Calculated properties

Compound, Space group, Theory, Remark, Result
SrCaAl₄O₈ (strontium calcium aluminum oxide), P2₁, r2SCAN, -, unit cell volume 367.1 Å³; number of formula units Z 2; volume per atom 13.11 Å³
BaMg2AgZn, I4mm, r2SCAN, -, unit cell volume (10 atoms) 262.9 Å³
CuMoS₂ (copper molybdenum sulfide), P2₁/c, r²SCAN+rVV10, -, unit cell volume (Z = 8) 521.0 Å³
AlIn₂N₃ (aluminum indium nitride), Imm2, MS0, -, unit cell volume 164.6 Å³; number of formula units Z 2; volume per atom 13.72 Å³
TiZn₂GeN₄, I4̄, r2SCAN, -, unit cell volume 187.0 Å³; number of formula units Z 2; volume per atom 11.69 Å³
ordered CsHgBrI₁.₅Cl₀.₅, Pm, HSE06, doubtful: it relaxed to a cell whose proportions differ from the given one's by over 8%, unit cell volume (10 atoms) 487.9 Å³
LaRb₂IO₆, Fm3̄m, PBE, -, unit cell volume (40 atoms) 647.6 Å³
HgAu₂Se₂ (mercury gold selenide), C2/m, HSE06+D3, -, unit cell volume 239.9 Å³; number of atoms in the cell 10
HfZrNbN3, P-3m1, PET-OMat-S (machine-learned potential), -, unit cell volume (Z = 2) 139.3 Å³
(SOCl2)2(Cl2), C2/m, r²SCAN+D4, -, unit cell volume 538.2 Å³; number of atoms in the cell 20
Li2SiAs2, Ibam, r2SCAN, -, unit cell volume (20 atoms) 400.6 Å³
Sc-Pt-Au-Ag compound Sc₄PtAuAg₆, I4mm, vdW-DF3-opt1, -, unit cell volume (Z = 2) 430.4 Å³
NaF, F-43m, r2SCAN, -, unit cell volume (Z = 4) 129.8 Å³
LaCdSi, I41md, PET-MAD-S 1.6 (machine-learned potential), -, unit cell volume (12 atoms) 302.3 Å³
LaPt4CuGa2, C2/m, SevenNet-l3i5 (machine-learned potential), -, unit cell volume (16 atoms) 281.1 Å³
Na7Pd3Pb5, P31m, r2SCAN, -, unit cell volume 404.2 Å³; number of formula units Z 1; volume per atom 26.95 Å³
Na2LiAu3C6, R32, PBEsol, -, "unit cell volume (hexagonal axes, 36 atoms) 693.6 Å³"
ordered BaZr₀.₅Ti₀.₅O₃, Amm2, revPBE, -, unit cell volume 294.8 Å³; number of atoms in the cell 20
ThZnAs₂ (thorium zinc arsenide), I4/mcm, r2SCAN, -, unit cell volume (Z = 4) 344.3 Å³
epsilon-CoSi, -, BLYP, -, unit cell volume (8 atoms) 91.28 Å³; volume per atom 11.41 Å³
CaI₂ (calcium iodide), Pnma, CHGNet 0.3.0 (machine-learned potential), -, unit cell volume (Z = 4) 551.7 Å³
MnTe (manganese telluride), P6₃/mmc, PBE, doubtful: it relaxed to a cell whose proportions differ from the given one's by over 8%, unit cell volume (4 atoms) 95.60 Å³; volume per atom 23.90 Å³
La-Gd-Pt-Bi compound LaGd₃Pt₄Bi₄, P4̄3m, SevenNet-0+D3(BJ) (machine-learned potential), -, unit cell volume (12 atoms) 306.6 Å³
ordered Mg₀.₅Zn₀.₅Se, P3m1, optB88-vdW, -, unit cell volume 401.2 Å³; number of atoms in the cell 16